First-principles data

r2SCAN+rVV10 run on orthorhombic La2Sr2O5 [Cmce] finished: unit cell volume (Z = 4) = 567.4 Å³, volume per atom = 15.76 Å³
PBE0 run on orthorhombic CsWO6As [Fddd] finished: unit-cell volume (144 atoms) = 2434 Å³
PET-MAD-S 1.6+D3(BJ) (machine-learned potential) run on tetragonal calcium fluoride [P4/mmm] finished: unit cell volume (Z = 1) = 40.30 Å³
DFT (PBEsol) run on orthorhombic Zr3HfO8 [Amm2] finished: cell volume V = 264.5 Å³, number of atoms in the cell = 24
MACE-MPA-0 (machine-learned potential) run on NiWF6 [R-3] finished: cell volume V (hexagonal axes) = 345.4 Å³, number of atoms in the cell = 24, volume per atom = 14.39 Å³
MACE-MPA-0 (machine-learned potential) run on orthorhombic Ir5Mn [Cmmm] finished: cell volume V = 170.0 Å³, number of atoms in the cell = 12, volume per atom = 14.16 Å³
rVV10 run on rhombohedral IrYH6 [R-3m] finished: unit cell volume (hexagonal axes) = 205.2 Å³, number of formula units Z = 3
GFN1-xTB (tight binding) run on monoclinic ZnCu7 [P2/m] finished: unit cell volume = 117.2 Å³, number of atoms in the cell = 8
DFT (PBE) run on CuPt-type GaInP2 finished: unit cell volume (hexagonal axes, 12 atoms) = 283.5 Å³
r2SCAN meta-GGA run on h-RuScSi finished: volume of the conventional unit cell (9 atoms) = 138.2 Å³, volume per atom = 15.35 Å³
optB88-vdW run on tetragonal NiPtZr2Ge2 [P-4m2] finished: unit cell volume = 110.9 Å³, number of atoms in the cell = 6
DFT (PBEsol) run on tetragonal PbPdAg2O4 [I-4m2] finished: cell volume (16 atoms) = 214.6 Å³
r2SCAN meta-GGA run on monoclinic TiGaAcO5 [C2/c] finished: unit cell volume (32 atoms) = 423.4 Å³
DFT-LDA run on fluorite-type cobalt disilicide finished: cell volume (Z = 4) = 146.6 Å³
PW91 run on Cd [R-3m] finished: unit-cell volume (hexagonal axes, 3 atoms) = 68.47 Å³, volume per atom = 22.82 Å³
r2SCAN meta-GGA run on monoclinic Al2Sc4O9 [P2_1/c] finished: volume of the conventional unit cell (60 atoms) = 690.6 Å³
DFT (PBEsol) run on monoclinic Zr2Hf3N4 [C2/m] finished: volume of the unit cell = 230.4 Å³, number of atoms in the cell = 18
r2SCAN meta-GGA run on CuMg8Zn6AlSe16 [I-42m] finished: unit cell volume (Z = 2) = 1561 Å³
MACE-MPA-0 (machine-learned potential) run on orthorhombic TiZr2HfO8 [Amm2] finished: conventional cell volume = 272.0 Å³, number of formula units Z = 2
HSE06 hybrid DFT run on Hf2O [P-3m1] finished: cell volume = 46.05 Å³, number of atoms in the cell = 3
r2SCAN meta-GGA run on monoclinic K6Si2O7 [P2_1/c] finished: conventional cell volume = 508.5 Å³, number of atoms in the cell = 30, volume per atom = 16.95 Å³
GFN1-xTB (tight binding) run on tetragonal NbV3N4 [P4/mmm] finished: conventional cell volume = 64.20 Å³, number of atoms in the cell = 8
DFT (PBEsol) run on trigonal Sc2LuYO6 [P-3m1] finished: cell volume = 131.0 Å³, number of atoms in the cell = 10, volume per atom = 13.10 Å³
SevenNet-l3i5+D3(BJ) (machine-learned potential) run on monoclinic SiGeS4 [P2_1] finished: volume of the unit cell = 272.5 Å³, number of atoms in the cell = 12
DFT (PBEsol) run on tetragonal GaIn2P2As [I-4m2] finished: unit cell volume (Z = 2) = 292.8 Å³, volume per atom = 24.40 Å³
PET-OMat-S+D3(BJ) (machine-learned potential) run on tetragonal Cd4MgS3Te2 [I-4m2] finished: cell volume = 567.5 Å³, number of atoms in the cell = 20
PET-MAD-S 1.6 (machine-learned potential) run on PbSnTe2 [P4/mmm] finished: cell volume V = 135.4 Å³, number of atoms in the cell = 4
DFT (PBEsol) run on trigonal MnPbCs2Br6 [P-3m1] (remark: doubtful: two programs disagree under PBEsol) finished: cell volume V = 363.8 Å³, number of atoms in the cell = 10, volume per atom = 36.38 Å³
r2SCAN meta-GGA run on orthorhombic La2Ba2O5 [Pnma] finished: unit cell volume (36 atoms) = 745.9 Å³
SevenNet-l3i5 (machine-learned potential) run on monoclinic indium [C2/m] (remark: doubtful: it relaxed to a cell whose proportions differ from the given one's by over 8%) finished: cell volume V (2 atoms) = 55.74 Å³
MACE-MPA-0 (machine-learned potential) run on cubic MnAgK2F6 [Fm-3m] finished: volume of the conventional unit cell = 660.2 Å³, number of atoms in the cell = 40
r2SCAN meta-GGA run on cubic barium zinc tungstate [Fm-3m] finished: conventional cell volume = 538.9 Å³, number of atoms in the cell = 40